When BaAl2HfO6 (barium aluminum hafnium oxide) (P-1) is calculated with DFT (r2SCAN), the volume of the conventional unit cell (20 atoms) is 280.2 Å³. When TaNbVN3 (tantalum niobium vanadium nitride) (Amm2) is calculated with DFT (PBEsol), the unit cell volume is 119.4 Å³, the number of atoms in the cell is 12 and the volume per atom is 9.948 Å³. When kagome CsTi3Bi5 is calculated with r2SCAN+rVV10, the unit cell volume is 272.1 Å³ and the number of atoms in the cell is 9. When MnCoSe2 (manganese cobalt selenide) (P-4m2) is calculated with optB86b-vdW (remark: doubtful), the cell volume (4 atoms) is 75.28 Å³. We ran GFN1-xTB (tight binding) on AlB7P8 (P-6m2) and found that its volume of the conventional unit cell is 275.2 Å³, its number of atoms in the cell is 16 and its volume per atom is 17.20 Å³. We ran DFT (r2SCAN) on La4AgGa intermetallic (P4/mcc) and found that its unit cell volume (Z = 2) is 359.4 Å³ and its volume per atom is 29.95 Å³. When NaHg2GaO4 (sodium mercury gallium oxide) (I-42m) is calculated with r2SCAN0, the volume of the conventional unit cell (Z = 2) is 241.0 Å³. When TiAl5Mo3Ni3 intermetallic (Cmm2) is calculated with HISS, the conventional cell volume is 322.5 Å³, the number of atoms in the cell is 24 and the volume per atom is 13.44 Å³. We ran DFT (PBEsol) on Cu6InSn intermetallic (P-6m2) and found that its cell volume V is 109.9 Å³, its number of formula units Z is 1 and its volume per atom is 13.74 Å³. When ordered InTe0.5Se0.5 (Cm) is calculated with r2SCAN+D3(BJ), the unit cell volume (24 atoms) is 790.9 Å³. We ran DFT (r2SCAN) on δ-Al3Ni2 (P-3m1) and found that its unit-cell volume (Z = 1) is 67.59 Å³. We ran DFT (r2SCAN) on Ba3MgPt2O9 (barium magnesium platinum oxide) (P-3m1) and found that its unit-cell volume (Z = 1) is 199.0 Å³. When BaTeS3 (P21/m) is calculated with r2SCAN+rVV10, the unit-cell volume (10 atoms) is 285.6 Å³. We ran DFT (PBEsol) on Ba3Hf2ZrP6 (barium hafnium zirconium phosphide) (C2/m) and found that its unit-cell volume is 567.2 Å³ and its number of formula units Z is 2. We ran DFT (r2SCAN) on MgTl2SiP4 (I-42m) and found that its unit cell volume is 384.0 Å³, its number of atoms in the cell is 16 and its volume per atom is 24.00 Å³. When Mg3STe2 (Imm2) is calculated with DFT (r2SCAN), the volume of the unit cell (12 atoms) is 355.4 Å³ and the volume per atom is 29.61 Å³. We ran MACE-MPA-0 (machine-learned potential) on Ti8Co6PdPt (P2/m) and found that its unit cell volume is 223.7 Å³, its number of formula units Z is 1 and its volume per atom is 13.98 Å³. When BaMg2Pb2 (P4/nmm) is calculated with r2SCAN+rVV10, the volume of the unit cell (10 atoms) is 300.1 Å³. When AlTiTaN4 (aluminum titanium tantalum nitride) (Pnma) is calculated with DFT (r2SCAN), the cell volume (Z = 4) is 269.4 Å³. We ran r2SCAN+rVV10 on LiFeScS3 (R3c) and found that its unit cell volume (hexagonal axes, 36 atoms) is 599.4 Å³. We ran DFT (r2SCAN) on Y3CuGa12 intermetallic (P4/mmm) and found that its cell volume is 293.0 Å³, its number of atoms in the cell is 16 and its volume per atom is 18.31 Å³. When β-NaFeO2-type zinc germanium nitride is calculated with DFT-LDA, the unit-cell volume is 176.7 Å³, the number of atoms in the cell is 16 and the volume per atom is 11.05 Å³. When Mg3Zn3Al8 (Immm) is calculated with DFT (r2SCAN), the unit cell volume (28 atoms) is 493.6 Å³ and the volume per atom is 17.63 Å³. When Sc2FeZnC (scandium iron zinc carbide) (C2/m) is calculated with DFT (r2SCAN), the conventional cell volume is 149.7 Å³ and the number of atoms in the cell is 10.